Computed values

With PBEsol+DMFT, we obtain for TiMoCo3Al3 intermetallic (P-4m2) a γel of 17.520 mJ/(mol K²). With r²SCAN, we obtain for YScGeSe (R3m) an E_hull of 23 meV/atom, an atomization energy per atom of 5.15 eV atom⁻¹, a density of states at the Fermi level of 0.14 per eV per atom, a bare linear specific-heat coefficient γb of 1.28 mJ/(mol K²) and a ρ of 5.15 g cm⁻³. With PBEsol+DMFT, we obtain for D019 MoRh3 (P63/mmc) a γel of 9.276 mJ/(mol K²). With r²SCAN, we obtain for the yttrium scandium germanide YScGe (P-62m) an E_hull of 0.0 meV/atom, an atomization energy per atom of 4.86 eV atom⁻¹, a density of states at the Fermi level of 0.36 per eV per atom, a bare linear specific-heat coefficient γb of 2.52 mJ/(mol K²) and a ρ of 4.95 g cm⁻³. Calculations on the barium calcium palladium oxide Ba3CaPdO6 (R-3c) with r²SCAN yield a vib. entropy (50 K) of 23 J/(mol K), a vib. entropy (100 K) of 78 J/(mol K), a vib. entropy (200 K) of 186 J/(mol K), a vib. entropy (298 K) of 272 J/(mol K), a vib. entropy (600 K) of 447 J/(mol K) and a vib. entropy (1000 K) of 583 J/(mol K). With PBEsol+DMFT, we obtain for a (001)-oriented surface of W2Pt4Ni3 intermetallic (C2/m) (d_slab = 15.1 Å) a γel of 14.841 mJ/(mol K²). In experiments on UB2 (P6/mmm), the heat capacity is 55.77 J/(mol K) (298 K). With r2SCAN, quasi-harmonic to first order, at constant pressure, with the electrons' part, if any, we obtain for AlB2-type UB2 a Cp(300 K) from r2SCAN of 52.8 J/(mol K). With r²SCAN, we obtain for V7Au intermetallic (Pm-3) an E_hull of 0.0 meV/atom, an atomization energy per atom of 4.59 eV atom⁻¹, a density of states at the Fermi level of 1.19 per eV per atom, a bare linear specific-heat coefficient γb of 22.48 mJ/(mol K²), a ρ of 8.35 g cm⁻³ and an E_form (SOC) of -0.093 eV atom⁻¹. Calculations on Ta5VPt2 intermetallic (P-4m2) with r²SCAN yield an E_hull of 8 meV/atom, an atomization energy per atom of 7.43 eV atom⁻¹, a density of states at the Fermi level of 0.82 per eV per atom, a bare linear specific-heat coefficient γb of 15.36 mJ/(mol K²), a ρ of 16.7 g cm⁻³ and an E_form (SOC) of -0.473 eV atom⁻¹. Calculations on Y6Ni2N (P21/c) with r²SCAN yield an E_hull of 28 meV/atom, an atomization energy per atom of 4.90 eV atom⁻¹, a density of states at the Fermi level of 0.98 per eV per atom, a bare linear specific-heat coefficient γb of 20.88 mJ/(mol K²) and a ρ of 5.31 g cm⁻³. With r²SCAN, we obtain for Cu8Au4Ge (Pmm2) an E_hull of 90 meV/atom, an atomization energy per atom of 3.70 eV atom⁻¹, a density of states at the Fermi level of 0.31 per eV per atom, a bare linear specific-heat coefficient γb of 9.5 mJ/(mol K²), a ρ of 12.15 g cm⁻³ and an E_form (SOC) of 0.041 eV atom⁻¹. Calculations on YScNi2 intermetallic (Fm-3m) with r²SCAN yield an E_hull of 65 meV/atom, an atomization energy per atom of 4.72 eV atom⁻¹, a density of states at the Fermi level of 0.66 per eV per atom, a bare linear specific-heat coefficient γb of 6.24 mJ/(mol K²) and a ρ of 6.01 g cm⁻³.